First-principles data

tetragonal Br1 N1 Pt2 in P-4m2 by PET-OMAD-S (machine-learned potential) -> volume of the conventional unit cell 64.91 Å³, number of formula units Z 1
rhombohedral Be1 Mn3 O6 in R3 by HSE06 -> volume of the conventional unit cell (hexagonal axes) 294.2 Å³, number of formula units Z 3, volume per atom 9.808 Å³
monoclinic Ag2 Ge1 Hg1 Se3 Te1 in Cm by r²SCAN -> volume of the conventional unit cell 445.6 Å³, number of atoms in the cell 16
calcite-type ScBO3 in R-3c by PBE -> volume of the conventional unit cell (hexagonal axes) 307.1 Å³, number of formula units Z 6